We ran DFT-r2SCAN on Li2Sc2USe6 [C2/m] and found that its E_form is -1.7 eV/atom.

We ran HISS on ordered Mg0.5Zn0.5Te [P-4m2] and found that its computed bandgap is 3.0 eV.